First-principles data

Formula & Symmetry & Method & Result \\
\hline
bcc silver & - & CHGNet 0.3.0 (machine-learned potential) & unit-cell volume (2 atoms) 36.01 Å³ \\
YNbN2 & R-3m & DFT-PBEsol & unit-cell volume (hexagonal axes) 143.7 Å³; number of atoms in the cell 12 \\
Cs4Hg2Te3S & Pm & DFT-PBEsol & cell volume 440.2 Å³; number of atoms in the cell 10 \\
PbSiC$_2$ & P$\bar{4}$m2 & PET-OMAD-S (machine-learned potential) & conventional cell volume 55.04 Å³; number of atoms in the cell 4 \\
NbSeBr & C2/m & r2SCAN+D4 & unit-cell volume 289.2 Å³; number of atoms in the cell 12 \\
α-silicon nitride & - & DFT-HSE06 & unit cell volume (Z = 4) 291.8 Å³ \\
VTa$_3$O$_{10}$ & Pm & DFT-PBEsol & cell volume (Z = 1) 186.6 Å³; volume per atom 13.33 Å³ \\
Ga$_2$Pd$_5$Sr & Immm & DFT-r2SCAN & cell volume V 285.9 Å³; number of formula units Z 2 \\